DFT results

At the r2SCAN+rVV10 level, tetragonal PbBeF₄ (space group No. 82) shows a density of 6.92 g/cm^3 and an E_coh per atom of 4.80 eV/atom. At the PBEsol+U level, a tin substitutional on iron in orthorhombic FeNbO₄ (space group No. 22) (substitution level 1/8) (remark: doubtful: the moment doesn't fit the electron count, so bands are partly filled on this k-mesh) shows a total spin magnetic moment of the cell of 4.445 Bohr magnetons and a highest spin moment of any atom of 4.078 Bohr magnetons. At the PBEsol level, rock-salt AgBr (space group Fm-3m) shows a longitudinal sound speed in the polycrystalline material of 3.125 km/s, a transverse elastic wave velocity in the polycrystal of 1.244 km/s and a Θ_D (elastic) of 147.9 K. In experiments on it, the longitudinal speed of sound is 2.9 km/s and the Debye temperature is 144 K (298 K, calorimetric, room temperature fit). At the PBE level, delafossite CuScO₂ (space group No. 166) (remark: doubtful) shows a reciprocal of the direction-averaged inverse hole effective mass of 0.948 m₀. At the r²SCAN level, tetragonal Li₂BeZnAs₂ (space group No. 115) shows a static dielectric constant of 20. At the r2SCAN+U level, tetragonal LiFeO₂ (space group No. 127) shows a formation energy of -1.8 eV/atom. When LiFeO2 (cubic, Fm-3m) is measured, the formation enthalpy is -769 kJ/mol, or -1.993 eV/atom (298 K). According to r2SCAN+rVV10, orthorhombic Na₆BiH₂Cl (space group No. 31) has a magnetic moment of 0.0 Bohr magnetons per atom. According to CHGNet 0.3.0 (machine-learned potential), a sheet of TaS2 (+0.8% biaxial strain in its plane) has a frequency of the lowest Γ-point optical mode (negative values denote imaginary frequencies) of 136.3 cm-1. At the r²SCAN level, trigonal Sr₃Ni₆Zn₂Ge (space group No. 164) shows a density of 5.91 g/cm^3, a decomposition energy ΔE_d (compound minus competing phases) of 11 meV/atom, an E_coh per atom of 3.59 eV/atom and a DOS(E_F) of 0.54 per eV per atom. At the PET-MAD-S 1.6 (machine-learned potential) level, monoclinic TaHfW₂N₄ (space group No. 8) shows a mean atomic volume of 11 Å^3/atom. At the r2SCAN+U level, triclinic MnF₄ (space group No. 2) shows a density of 3.73 g/cm^3 and a decomposition energy ΔE_d (compound minus competing phases) of 50 meV/atom. At the the Bethe-Salpeter equation (on r2SCAN's bands, from G0W0's gap) level, triclinic RbSb₂(PO₄)(SO₄)₂ (space group No. 2) shows a calculated optical gap (first bright exciton, based on the G₀W₀ band gap) of 5.92 eV. At the PBEsol level, Mo2AsB (space group P-6m2) shows a formation energy of -0.2 eV/atom. According to PBEsol, NiAs-type PtSn (space group No. 194) (at p = 2 GPa) has an incompressibility of 158 GPa. At the PBEsol level, tetragonal ZrNbC₂ (space group No. 123) (1/1 SL) shows a (ρλ)_c of 9.365 10⁻¹⁶ Ω m². According to PBEsol, AlB2-type ScB₂ (space group No. 191) has an electronic DOS in a window of about ±0.2 eV centered on the Fermi energy of 0.307 states/eV per atom, a mean carrier speed at the Fermi energy of 6.066 10⁵ m/s, a Drude plasma energy ħω_p averaged over directions of 5.681 eV, an unscreened plasma energy in the basal plane of 5.816 eV, a c-axis Drude plasma frequency of 5.402 eV and a (ρλ)_avg over directions of 9.595 10⁻¹⁶ Ω m².